{"compound": "Bi₂TaNbO₈", "space_group": "P1̄, triclinic", "system": "superlattice with 2/2 periodicity", "method": "DFT-r2SCAN", "Nb–neighbour distance averaged over the 6 closest atoms [Å]": 2.018}